Compound; Symmetry; Theory; Result
tetragonal Mg₃BeN₂O; P4/mmm; DFT-PBEsol; "cell volume 71.76 Å³; number of atoms in the cell 7"
TaVCr4Mo2; P-4m2; DFT-PBEsol; unit cell volume (Z = 1) 105.9 Å³
cubic TaO₂; Pa3̄; DFT-r2SCAN; conventional cell volume (Z = 4) 128.3 Å³
HfTi2Te6; P-31m; r²SCAN+D3(BJ); unit cell volume (9 atoms) 254.6 Å³
cubic Xe; Fm3̄m; PET-OMat-S+D3(BJ) (machine-learned potential); "unit cell volume 251.3 Å³; number of atoms in the cell 4"
orthorhombic ScNbPb₂F₆; Amm2; r²SCAN+rVV10; "unit cell volume 315.6 Å³; number of formula units Z 2"
monoclinic ZrCl₄; P2/c; DFT (LDA); "cell volume 248.0 Å³; number of atoms in the cell 10; volume per atom 24.80 Å³"
Cu; Fm-3m; SevenNet-l3i5 (machine-learned potential); "volume of the unit cell 47.17 Å³; number of atoms in the cell 4"